{"formula": "Ga6 Sc5 Zr1", "sg": "No. 65", "xc": "r²SCAN", "heat of formation [eV per atom]": -0.60}
{"formula": "AgAlO₂ (silver aluminate)", "sg": "No. 194", "case": "+1.2% shear strain between [11-20] and [1-100]", "xc": "HSE06", "average nearest-neighbor distance ⟨d_NN⟩ [Å]": 1.960, "shortest Al–neighbor distance in the first coordination shell [Å]": 1.913, "maximum first-shell bond length around aluminum [Å]": 1.929}
{"formula": "Cr2 Mn6 Nb3 Zr1", "sg": "No. 8", "case": "double counting: fixed, bands: r2scan, kelvin: 600", "xc": "r2SCAN+DMFT at 600 K with a fixed double counting", "relative DMFT spectral weight of the magnetic ions at the poorer gap edge (taken as 0 for no gap or a gap set by a wide band) [%]": 0.00}
{"formula": "RbCaP3O9", "sg": "P-6c2", "xc": "r2SCAN shifted to the HSE06 gap", "n_⊥c (λ = 589 nm)": 1.52, "refractive index n_c at 589 nm": 1.55}
{"formula": "Cu2 O4 Y1", "sg": "No. 88", "xc": "r²SCAN", "largest sphere-integrated spin magnetic moment [μ_B]": 0.57, "average spin splitting within 1 eV below the valence band maximum [eV]": 0.036, "mean spin-splitting energy over the first 1 eV of the unoccupied bands [eV]": 0.062}
{"formula": "BiInO₃ (bismuth indate)", "sg": "No. 33", "xc": "r2SCAN, from the elastic constants", "v_L (polycrystal) [km/s]": 4.41, "polycrystalline transverse sound velocity [km/s]": 2.35, "Θ_D (elastic) [K]": 321}
{"formula": "KH₂PO₄ (KDP)", "sg": "No. 9", "xc": "r²SCAN", "heat of formation [eV per atom]": -1.96, "lab value": "KH2PO4 (I-42d): formation enthalpy = -1569 kJ/mol (298 K)"}
{"formula": "Ag2 F5 Zn1", "sg": "No. 63", "xc": "r²SCAN", "theoretical energy gap [eV]": 0.00}
{"formula": "Ca1 Cu1 Sc1 Se1 Te2", "sg": "No. 63", "case": "mobile electrons", "xc": "HSE06+SOC", "S (900 K, doping 1e+18 cm⁻³) [μV/K]": -484, "S (900 K, doping 1e+19 cm⁻³) [μV/K]": -383, "S (900 K, doping 1e+20 cm⁻³) [μV/K]": -201, "S (900 K, doping 1e+21 cm⁻³) [μV/K]": -76}
{"formula": "ordered W₀.₅Mo₀.₅N₂", "sg": "No. 7", "case": "no spin", "xc": "r²SCAN", "heat of formation [eV per atom]": -0.16}
{"formula": "K1 Na2 Sc2 Se6 Ti1", "sg": "No. 164", "case": "double counting: fixed, bands: pbesol, kelvin: 600", "xc": "PBEsol+DMFT at 600 K with a fixed double counting, paramagnetic", "gap in the paramagnetic DMFT spectral function [eV]": 0.0, "correlation-induced mass enhancement calculated with DMFT": 2.06, "linear specific-heat coefficient γ (DMFT, per f.u.) [mJ/(mol K²)]": 29.5, "largest dynamically screened local magnetic moment along a single axis in the paramagnetic phase (DMFT) [μ_B]": 0.78, "largest single-axis instantaneous local moment from dynamical mean-field theory [μ_B]": 1.58}
{"formula": "Ac1 Cl1 O3 Ti1", "sg": "No. 12", "xc": "r²SCAN", "zz component of the Ac electric-field-gradient tensor in its principal axis system [×10²¹ V/m²]": -23.3, "Ac quadrupolar asymmetry parameter η_Q": 0.28, "zz component of the Ti electric-field-gradient tensor in its principal axis system [×10²¹ V/m²]": 7.61, "Ti quadrupolar asymmetry parameter η_Q": 0.11, "abs(C_Q) for Ti [MHz]": 45.4, "maximum titanium nuclear quadrupole resonance (NQR) frequency [MHz]": 9.72}
{"formula": "ordered ZnS₀.₅Se₀.₅", "sg": "No. 36", "xc": "r²SCAN", "mass density [g/cc]": 4.753, "average nearest-neighbor distance ⟨d_NN⟩ [Å]": 2.365}
{"formula": "Rh3In3Ga", "sg": "R-3m", "xc": "r²SCAN", "volume per atom [Å³ per atom]": 17.6}
{"formula": "Ba4 F17 La3", "sg": "No. 1", "case": "La self-interstitial", "xc": "HSE06", "ε(+3/+2) − E_v [eV]": 6.18, "E_c − ε(+3/+2) [eV]": 2.09}
{"formula": "Ag2 O4 Pu1", "sg": "No. 10", "xc": "r²SCAN", "formation energy relative to the convex hull [meV/atom]": 63, "atomization energy per atom [eV per atom]": 4.47, "mass density [g/cc]": 6.75, "formation energy with SOC [eV per atom]": -1.603}
{"formula": "Al1 Pt1 Zr4", "sg": "No. 97", "xc": "r²SCAN", "volume per atom [Å³ per atom]": 20.5}
{"formula": "S1 Sn1 Zn1", "sg": "No. 11", "xc": "PBEsol", "heat of formation [eV per atom]": -0.17}
{"formula": "Al1 Ca2 Ir2", "sg": "No. 15", "xc": "r²SCAN", "heat of formation [eV per atom]": -0.68}
{"formula": "Ag1 As2 Cs4 Cu1", "sg": "No. 12", "xc": "r2SCAN+rVV10", "effective mass of conduction electrons along a direction inclined 6° to the reciprocal lattice vector a* [m_e]": 0.33, "electron effective mass along a direction 6° from [001] [m_e]": 0.42, "m_e*[010] [m_e]": 0.54}
{"formula": "Pb2S5", "sg": "C2", "case": "(310) surface", "xc": "r2SCAN+rVV10", "surface energy σ [J/m²]": 0.38}
{"formula": "KYP2O7", "sg": "P21/m", "xc": "r²SCAN", "modulus of rigidity (G) [GPa]": 30, "tensile modulus [GPa]": 79}
{"formula": "Cr1 F6 Rb2 Sn1", "sg": "No. 12", "xc": "r2SCAN+U", "first-neighbor distance r(Cr–F) [Å]": 2.00, "first-neighbor distance r(Sn–F) [Å]": 2.32, "first-neighbor distance r(Rb–F) [Å]": 2.88}
{"formula": "Ag1 Au1 O2", "sg": "No. 53", "xc": "r²SCAN", "electron effective mass along a [m_e]": 0.59, "effective electron mass in the c direction [m_e]": 0.62, "m_e*[010] [m_e]": 0.75}